formula  space group  method  remark  result
WMnCo2P2  Pmn21  DFT-r2SCAN  another spin order may be lower  magnetic moment per formula unit 4.52 μB
trigonal Ca3Ga3SbSi2O14  P321  r²SCANh  -  magnetic moment 0.00 μB per formula unit
Mn2NiAg  P4/mmm  DFT-PBE  another spin order may be lower  total spin moment 8.46 μB/formula unit
Zr7I6Br8  R3  DFT-r2SCAN  -  magnetic moment 0.00 μB per formula unit
Li2MnN2  P-3m1  DFT-HSE06  other calculations of this phase find no net moment  net moment per formula unit 3.0 μB
hexagonal MnSb  -  DFT-PBE  -  total magnetic moment 3.20 μB/formula unit
trigonal Pb2Al2Te5  P-3m1  r²SCAN+rVV10  -  magnetic moment 0.00 μB per formula unit
rhombohedral BaMn(CO3)2  R-3  r²SCAN+U  -  net moment per formula unit 0.00 μB